formula, space group, functional, remark, result
lithium nitride, #191, MS2, -, unit cell volume 42.56 Å³; number of atoms in the cell 4; volume per atom 10.64 Å³
Ba₃Ga₃VSi₂O₁₄, #150, GGA-PBEsol, -, unit cell volume 314.2 Å³; number of atoms in the cell 23; volume per atom 13.66 Å³
PtVMoSe₆, #8, r2SCAN+rVV10, -, unit cell volume (18 atoms) 368.4 Å³
La₂GeBr₂, #164, DFT-LDA, -, unit cell volume (5 atoms) 155.6 Å³
Zr₂Te₃I, #6, r2SCAN+rVV10, -, unit cell volume (Z = 1) 187.7 Å³; volume per atom 31.29 Å³
sodium tetrafluoroferrate, #43, r2SCAN+U, -, unit cell volume (Z = 8) 594.7 Å³
calcium bismuthide, #36, r2SCAN+rVV10, -, unit cell volume (20 atoms) 682.8 Å³
HfZrC₂, #166, r2SCAN meta-GGA, -, unit cell volume (hexagonal axes) 153.4 Å³; number of formula units Z 3; volume per atom 12.78 Å³
Ca₅Ga₄Ge, #123, GGA-PBEsol, -, unit cell volume 235.0 Å³; number of atoms in the cell 10
Li₂CdPb, #225, MACE-MPA-0 (machine-learned potential), -, unit cell volume 327.9 Å³; number of formula units Z 4; volume per atom 20.49 Å³
CuPt-ordered InGaP₂, #160, SevenNet-0 (machine-learned potential), -, unit cell volume (hexagonal axes) 283.5 Å³; number of formula units Z 3
H₂TeAsF₅, #4, r2SCAN+D3(BJ), "doubtful: the cells may differ in a second way, such as a distortion that only some of them made, so their differences needn't come from the stated change", unit cell volume 281.2 Å³; number of formula units Z 2; volume per atom 15.62 Å³
Y₂CdHg, #123, DFT-LDA, -, unit cell volume 95.70 Å³; number of atoms in the cell 4
Ni₃PdIn₂, #107, SevenNet-0 (machine-learned potential), -, unit cell volume (12 atoms) 188.4 Å³; volume per atom 15.70 Å³
Al₄P₃N, #160, GGA-PBEsol, -, unit cell volume (hexagonal axes) 426.5 Å³; number of atoms in the cell 24
antimony thiophosphate, #2, r2SCAN+rVV10, -, unit cell volume 1846 Å³; number of formula units Z 12